Computed values

formula & symmetry & theory & absolute value of the piezoelectric charge constant d$_{33}$ along the c axis [pC/N] \\
\hline
Li$_{4}$Mn$_{3}$Fe(BO$_{3}$)$_{4}$ & #1 & r²SCAN+U, for one domain at 0 K & 5.8 \\